1. intermetallic Y₂RhIr₃Ga₄ (P4̄m2): DFT-r2SCAN Y-site field-gradient asymmetry parameter 1, rhodium electric field gradient (V_zz) 11.0 ×10²¹ V/m², Rh-site field-gradient asymmetry parameter 0.00
2. MgSc₂O₄ (magnesium scandium oxide) (Fd3̄m): DFT-r2SCAN O-site field-gradient asymmetry parameter 0.00, absolute value of the nuclear quadrupole coupling constant of oxygen 0.863 MHz, max. NQR freq. (O) 0.259 MHz
3. BaRh6SiSb3 (P-6m2): DFT-r2SCAN Sb-site field-gradient asymmetry parameter 0.47, absolute value of the nuclear quadrupole coupling constant of antimony 156 MHz, max. NQR freq. (Sb) 45.0 MHz
4. Mg3FePt4 (P4/mmm): DFT-r2SCAN Fe-site field-gradient asymmetry parameter 0.00
5. intermetallic CoPt₃ (P6̄m2): DFT-r2SCAN Co-site field-gradient asymmetry parameter 0.00
6. Rb₄SrU₃O₁₂ (rubidium strontium uranium oxide) (Im3̄m): DFT-r2SCAN U-site field-gradient asymmetry parameter 0.00
7. La2Ni3Ir (R-3m): DFT-r2SCAN La-site field-gradient asymmetry parameter 0.00, nickel electric field gradient (V_zz) -2.92 ×10²¹ V/m², Ni-site field-gradient asymmetry parameter 0.75
8. TlHgI (thallium mercury iodide) (P4/nmm): r²SCAN+rVV10 Tl-site field-gradient asymmetry parameter 0.00, iodine electric field gradient (V_zz) -0.47 ×10²¹ V/m², I-site field-gradient asymmetry parameter 0.00, absolute value of the nuclear quadrupole coupling constant of iodine 7.76 MHz, max. NQR freq. (I) 2.33 MHz